r²SCAN shifted to the HSE06 gap + SOC predicts that SrBi3CuS6 (space group Pmc2_1) has a refractive index in the long-wavelength limit of 3.31, an electronic part of the relative permittivity (εel) of 11.0, an index of refraction at 589 nm of 3.80, a birefringence in the long-wavelength limit of 0.374, a double refraction for 589 nm light of 0.697 and an absorption threshold for vertical transitions at α = 1 μm⁻¹ of 1.07 eV.
r²SCAN+U shifted to the HSE06 gap gives V(PO4)F (space group P-1) a n(589 nm) at 60° from the a axis of 1.85, a refractive index n at 15° from [010] (λ = 589 nm) of 2.06 and a n(589 nm) at 30° from the a axis of 2.15.
r²SCAN+rVV10 gives Zr2Ni(101) [I4/mcm]/SrMg2As2(10-11) [P-3m1] a shortest interfacial contact distance of 2.48 Å and a dipole potential step across the interface of 0.94 eV.
r²SCAN+U predicts that MgMn2WO6 (space group P21/c) (at 300 K) has a 50% thermal conductivity accumulation frequency of 59 cm⁻¹ and a 90% thermal conductivity accumulation frequency of 267 cm⁻¹.